Rb3LaSb2O6 in P-3m1, #164
functional: Boltzmann equation in r²SCAN+rVV10
share of the lattice thermal conductivity that is tunnelling between modes in r2SCAN with dispersion forces at 300 K: 11.1 %
ratio of the best direction's lattice thermal conductivity to the worst's at 300 K by the Boltzmann equation in r2SCAN: 1.73
lattice thermal conductivity in its worst direction at 300 K by the Boltzmann equation in r2SCAN: 1.13 W/(m K)
mean width of the phonons, as a share of their frequency, in r2SCAN with dispersion forces at 300 K: 3.7 %
mean lattice thermal conductivity at 300 K by the Boltzmann equation in r2SCAN: 1.68 W/(m K)